{"formula": "ScZr5N6", "sg": "C2/m", "xc": "DFT (r2SCAN)", "average Bader charge of Sc [e]": 1.79, "average Bader charge of Zr [e]": 2.00, "average Bader charge of N [e]": -1.97}
{"formula": "monoclinic Zr2Co2Ge", "sg": "C2/c, monoclinic", "xc": "DFT (r2SCAN)", "average Bader charge of Zr [e]": 1.45, "average Bader charge of Co [e]": -1.03, "average Bader charge of Ge [e]": -0.85}
{"formula": "rhombohedral BaMg2Zn9", "sg": "R-3m, rhombohedral", "xc": "DFT (r2SCAN)", "average Bader charge of Ba [e]": 1.05, "average Bader charge of Mg [e]": 1.53, "average Bader charge of Zn [e]": -0.46}
{"formula": "K2Pb2Ti2O7", "sg": "P-3", "xc": "DFT (r2SCAN)", "average Bader charge of K [e]": 0.87, "average Bader charge of Pb [e]": 1.24, "average Bader charge of Ti [e]": 2.22, "average Bader charge of O [e]": -1.24}
{"formula": "orthorhombic BaBi2F11", "sg": "Ibam, orthorhombic", "xc": "DFT (r2SCAN)", "average Bader charge of Ba [e]": 1.80, "average Bader charge of Bi [e]": 2.82, "average Bader charge of F [e]": -0.68}
{"formula": "tetragonal La8Ag", "sg": "I4/mmm, tetragonal", "xc": "DFT (r2SCAN)", "average Bader charge of La [e]": 0.17, "average Bader charge of Ag [e]": -1.35}
{"formula": "CHAgO2", "sg": "Pccn", "xc": "r2SCAN+rVV10", "average Bader charge of Ag [e]": 0.69, "average Bader charge of H [e]": 0.09, "average Bader charge of C [e]": 1.69, "average Bader charge of O [e]": -1.23}
{"formula": "cubic Y4SbTe3", "sg": "Pm-3m, cubic", "xc": "r2SCAN+rVV10", "average Bader charge of Y [e]": 1.66, "average Bader charge of Sb [e]": -1.89, "average Bader charge of Te [e]": -1.59}
{"formula": "rhombohedral Y4Ag2GaAl", "sg": "R-3m, rhombohedral", "xc": "DFT (r2SCAN)", "average Bader charge of Y [e]": 1.55, "average Bader charge of Ag [e]": -1.41, "average Bader charge of Ga [e]": -1.88, "average Bader charge of Al [e]": -1.49}
{"formula": "tetragonal BaAg8In4", "sg": "I4/mmm, tetragonal", "xc": "DFT (r2SCAN)", "average Bader charge of Ba [e]": 1.25, "average Bader charge of Ag [e]": -0.23, "average Bader charge of In [e]": 0.15}
{"formula": "hexagonal ZrTi6Sn6", "sg": "P6/mmm, hexagonal", "xc": "DFT (r2SCAN)", "average Bader charge of Zr [e]": 1.33, "average Bader charge of Ti [e]": 0.92, "average Bader charge of Sn [e]": -1.14}
{"formula": "Y2Pd3Zn", "sg": "P63/mmc", "xc": "DFT (r2SCAN)", "average Bader charge of Y [e]": 1.60, "average Bader charge of Pd [e]": -1.05, "average Bader charge of Zn [e]": -0.04}
{"formula": "La4RhPd", "sg": "P4/mcc", "xc": "DFT (r2SCAN)", "average Bader charge of La [e]": 0.80, "average Bader charge of Rh [e]": -1.70, "average Bader charge of Pd [e]": -1.52}
{"formula": "triclinic C18H14N4O6Zn", "sg": "P-1, triclinic", "xc": "r2SCAN+rVV10", "average Bader charge of Zn [e]": 1.37, "average Bader charge of C [e]": 0.26, "average Bader charge of O [e]": -1.02, "average Bader charge of N [e]": -0.87, "average Bader charge of H [e]": 0.25}
{"formula": "hexagonal Ti3MnAl3Ge2", "sg": "P-62m, hexagonal", "xc": "DFT (r2SCAN)", "average Bader charge of Ti [e]": 1.24, "average Bader charge of Mn [e]": -3.27, "average Bader charge of Al [e]": 1.41, "average Bader charge of Ge [e]": -2.35}
{"formula": "tetragonal CaNiPtSi2", "sg": "I-4m2, tetragonal", "xc": "DFT (r2SCAN)", "average Bader charge of Ca [e]": 1.41, "average Bader charge of Ni [e]": -0.28, "average Bader charge of Pt [e]": -1.77, "average Bader charge of Si [e]": 0.32}
{"formula": "orthorhombic MgZr5", "sg": "Cmmm, orthorhombic", "xc": "DFT (r2SCAN)", "average Bader charge of Mg [e]": 1.40, "average Bader charge of Zr [e]": -0.26}
{"formula": "Ti4AlC2Se", "sg": "P-6m2", "xc": "DFT (r2SCAN)", "average Bader charge of Ti [e]": 1.53, "average Bader charge of Al [e]": -0.81, "average Bader charge of C [e]": -2.07, "average Bader charge of Se [e]": -1.15}
{"formula": "orthorhombic Sc2CuGa3", "sg": "Pmm2, orthorhombic", "xc": "DFT (r2SCAN)", "average Bader charge of Sc [e]": 1.49, "average Bader charge of Cu [e]": -0.73, "average Bader charge of Ga [e]": -0.75}
{"formula": "tetragonal HfRhAu", "sg": "P4/nmm, tetragonal", "xc": "DFT (r2SCAN)", "average Bader charge of Hf [e]": 1.76, "average Bader charge of Rh [e]": -1.00, "average Bader charge of Au [e]": -0.77}
{"formula": "hexagonal CaPd2In", "sg": "P6_3/mmc, hexagonal", "xc": "DFT (r2SCAN)", "average Bader charge of Ca [e]": 1.40, "average Bader charge of Pd [e]": -0.86, "average Bader charge of In [e]": 0.33}
{"formula": "tetragonal TiRu4Ga3", "sg": "I4/mmm, tetragonal", "xc": "DFT (r2SCAN)", "average Bader charge of Ti [e]": 1.49, "average Bader charge of Ru [e]": -0.71, "average Bader charge of Ga [e]": 0.44}
{"formula": "orthorhombic Ag5ZnGa2", "sg": "Immm, orthorhombic", "xc": "DFT (r2SCAN)", "average Bader charge of Ag [e]": -0.15, "average Bader charge of Zn [e]": 0.31, "average Bader charge of Ga [e]": 0.23}
{"formula": "monoclinic Cs2Sn2SeS2", "sg": "C2/m, monoclinic", "xc": "r2SCAN+rVV10", "average Bader charge of Cs [e]": 0.79, "average Bader charge of Sn [e]": 0.85, "average Bader charge of Se [e]": -1.03, "average Bader charge of S [e]": -1.12}